First-principles data

With r2SCAN+D3(BJ)-ATM, we obtain for VWAsP (Pmn21) a cell volume V of 117.9 Å³ and a number of formula units Z of 2.
Calculations on ZnSnBi2 (I-42d) with r2SCAN+rVV10 yield a cell volume V of 545.1 Å³ and a number of atoms in the cell of 16.
With r2SCANh, we obtain for Sr2Nb2O7 (Cmcm) a cell volume V of 611.2 Å³ and a number of formula units Z of 4.
Calculations on LiSr3NbO6 (R-3c) with r²SCAN yield a cell volume V (hexagonal axes, 66 atoms) of 929.3 Å³.